According to HSE06+SOC, electrons in the conduction band of In3AsS3 (Cm) has a thermoelectric power at 600 K and a carrier density of 1e+18 cm⁻³ of -350 μV/K, a thermoelectric power at 600 K and a carrier density of 1e+19 cm⁻³ of -168 μV/K and a thermoelectric power at 600 K and a carrier density of 1e+20 cm⁻³ of -53 μV/K.

At the PET-OMAD-S (machine-learned potential) level, BAlN2 (Pca2_1) (+1.5% biaxial strain parallel to (001)) shows a volume per atom of 7.9 Å3/atom.

According to DFT-HSE06, AlScY2O6 (C2/m) has a calculated width of the largest electronic gap close to EF of 5.891 eV and a calculated ε(lowest unoccupied) − ε(highest occupied) of 5.891 eV.

At the r2SCAN+U level, TiInO3 (P6_3/mcm) shows a ρ of 4.48 g/cc and a formation energy with respect to competing phases of 19 meV/atom.

At the DFT-r2SCAN level, Zn2Au2Zr (Cmcm) shows a main component Vzz of the EFG tensor at Zr of -2.43 ×10²¹ V/m², a quadrupole asymmetry parameter for zirconium of 0.02, a Zr NQCC (absolute value) of 10.3 MHz and a maximum zirconium nuclear quadrupole resonance (NQR) frequency of 3.10 MHz.

According to r2SCAN shifted to the HSE06 gap, CrRbO3Cl (P2_1/c) has a refractive index at 589 nm normal to the bc plane of 1.84, a RI at 589 nm (along b) of 1.90 and an index of refraction for c-polarized light (589 nm) of 1.91.

At the r2SCAN+rVV10 level, C12H8FN2O2V (P-1) shows a main component Vzz of the EFG tensor at V of -6.54 ×10²¹ V/m², a quadrupole asymmetry parameter for vanadium of 0.89, a V NQCC (absolute value) of 8.22 MHz, a maximum vanadium nuclear quadrupole resonance (NQR) frequency of 1.61 MHz, a main component Vzz of the EFG tensor at F of 7.95 ×10²¹ V/m² and a quadrupole asymmetry parameter for fluorine of 0.26.

According to DFT-r2SCAN, GaRhRu2Sc4 (R-3m) has an interband contribution to ε2 at 3 eV of 12 and an interband contribution to ε2 at 5 eV of 11.